* ordered MgTe0.75S0.25 [Pmm2], at 300 kelvin: r2SCAN+rVV10 single-grain lattice thermal conductivity κ_l (a axis, 100 nm grain) 5.3 W m⁻¹ K⁻¹, lattice thermal conductivity κ_L of an individual 100 nm crystallite along the b axis 3.6 W m⁻¹ K⁻¹, c-axis κ_ph within one 100 nm crystallite 3.0 W m⁻¹ K⁻¹
* nadorite (PbSbO2Cl), at 300 kelvin: r2SCAN single-grain lattice thermal conductivity κ_l (a axis, 100 nm grain) 1.5 W m⁻¹ K⁻¹, lattice thermal conductivity κ_L of an individual 100 nm crystallite along the b axis 0.59 W m⁻¹ K⁻¹, c-axis κ_ph within one 100 nm crystallite 2.7 W m⁻¹ K⁻¹
* BiCaO3 [R3], at 300 kelvin: r2SCAN single-grain lattice thermal conductivity κ_l (a axis, 100 nm grain) 2.7 W m⁻¹ K⁻¹, lattice thermal conductivity κ_L of an individual 100 nm crystallite along the b axis 2.7 W m⁻¹ K⁻¹, c-axis κ_ph within one 100 nm crystallite 2.2 W m⁻¹ K⁻¹
* IrSb3S6 [P21/m], at 300 K: r2SCAN+rVV10 single-grain lattice thermal conductivity κ_l (a axis, 100 nm grain) 0.63 W m⁻¹ K⁻¹, lattice thermal conductivity κ_L of an individual 100 nm crystallite along the b axis 4.6 W m⁻¹ K⁻¹, c-axis κ_ph within one 100 nm crystallite 0.40 W m⁻¹ K⁻¹